DFT results

Q: What does r2SCAN give for Pd$_{15}$P$_{2}$ in R$\bar{3}$?
A: The plasma frequency ω$_{p}$ is 3.05 eV, the root-mean-square Fermi velocity is 3.97 ×10⁵ m/s, the figure of merit ρ$_{0λ}$ is 22.6 ×10⁻¹⁶ Ω m², the lowest plasma frequency ω$_{p}$ is 2.96 eV, the maximum plasma energy ħω_p is 3.09 eV and the resistivity × MFP along the best axis is 22.2 ×10⁻¹⁶ Ω m².

Q: What does r2SCAN+U give for BiNiO(AsO$_{4}$) in P$\bar{1}$ (calculated at 600 K)?
A: The median mean free path Λ of thermal energy carriers is 23 nm, the median group velocity v$_{g}$ of the heat carriers is 2.3 km/s and the median lifetime of the phonons responsible for heat conduction is 9.1 ps.

Task: estimate the r2SCAN result for a neutral missing Fe atom in D019 Fe$_{3}$Ga (under iron-rich conditions).
Answer: energy of formation with atoms fixed at their unrelaxed positions 1.54 eV

Q: What does r2SCAN give for CuAu$_{5}$Zn$_{8}$ in I$\bar{4}$?
A: The 3d-projected local density of states at the Fermi level per eV per copper atom is 0.053, the 5d-projected local density of states at the Fermi level per eV per gold atom is 0.056 and the 3d-projected local density of states at the Fermi level per eV per zinc atom is 0.006.

Q: What does rMS-RPBEl give for Mg$_{2}$HfGeO$_{6}$ in R3 (R3 ordering, 54% unlike pairs) (remark: doubtful: it includes the strain energy of another functional's geometry)?
A: The E$_{form}$ is -2.47 eV/atom.

Task: estimate the r2SCAN+U+rVV10 result for NiHCl$_{4}$ in P$\bar{1}$.
Answer: conduction-band effective mass at 14° from the normal to the (001) plane 4.7 m_e and electron effective mass m$_{e}$* (8° off the b-axis) 23 m_e

Task: estimate the r2SCAN result for CaMgGa$_{4}$ in Immm.
Answer: density of states at the Fermi energy 0.28 per eV per atom

Q: What does PBEsol give for Hg4SSeTe2 in P3m1 (remark: without LO-TO splitting)?
A: The highest phonon wavenumber at q = 0 (without LO–TO splitting) is 242 cm-1.

Task: estimate the HSE06 result for Rb3Ce2ThTe6 in C2/m.
Answer: theoretical band gap E$_{g}$ 0.00 eV

Q: What does r2SCAN+rVV10 give for a-(Ga$_{2}$O$_{3}$)$_{0.439}$(SnO$_{2}$)$_{0.417}$(HfO$_{2}$)$_{0.144}$ (remark: a learned potential made the glass)?
A: The mass density (ρ) is 6.208 g cm⁻³, the Young's modulus (Y) is 134.530 GPa, the cation coordination number (mean) is 5.245, the mean nearest-neighbour bond distance is 1.983 Å and the E$_{form}$ is -2.103 eV/atom.

Q: What does r2SCAN give for Mn$_{3}$FeBe$_{2}$B$_{4}$ in Amm2?
A: The calculated density is 6.10 g cm⁻³, the energy above the lowest-energy combination of other phases is 17 meV/atom, the crystal binding energy relative to isolated atoms is 5.03 eV/atom and the total density of states (TDOS) at E$_{F}$ is 0.20 per eV per atom.

Q: What does r2SCAN give for RbTlMgF4 in I4mm?
A: The density of states effective mass for electrons is 3.2 m_e, the N$_{C}$ (300 K) is 1.4e+20 per cm³, the E$_{CB2}$ − E$_{CB1}$ is 1.41 eV, the effective hole mass is 1.3 m_e, the density-of-states mass m$_{d}$* for holes is 4.8 m_e and the valence band effective density of states N$_{v}$ at 300 K is 2.7e+20 per cm³.